{"compound": "In2AsSb", "space_group": "R3m", "method": "LDA", "conventional cell volume (hexagonal axes) [Å³]": 735.5, "number of formula units Z": 6}
{"compound": "HgIn₂TeSe₃", "space_group": "Cm", "method": "r²SCAN+D3(BJ)", "conventional cell volume (Z = 2) [Å³]": 426.7}